Simulation summary

At the r2SCAN+rVV10 level, C9H14Br2O2 (P-1) shows a formation energy relative to the convex hull of 152 meV atom⁻¹, an E_coh per atom of 4.35 eV atom⁻¹ and a mass density of 2.01 g cm⁻³.
According to r2SCAN, Li1 Na3 S6 Th2 (No. 12) has a calculated direct gap Eg^dir of 3.27 eV and a calculated band gap including spin-orbit coupling of 3.21 eV.
At the r2SCAN level, the 193Ir Mössbauer spectrum of Ca2Ir5B4 (Fmmm) shows an average isomer shift relative to Ir metal of 0.28 mm/s.
At the r2SCAN+rVV10 level, Im-3m Li(110) on P63/mmc Zr3Al3C5(0001) shows a work of separation of 1.93 J/m², a minimum atom–atom distance between film and substrate of 2.13 Å and a Φ(Li) − Φ(Zr3Al3C5) of -1.23 eV.